## LuHf₂NbO₈ (space group No. 82)
r²SCAN results
volume of the unit cell (Z = 2): 273.7 Å³
volume per atom: 11.40 Å³

## BiGeTaO₆ (space group No. 2)
r2SCAN+rVV10 results
volume of the unit cell: 210.2 Å³
number of atoms in the cell: 18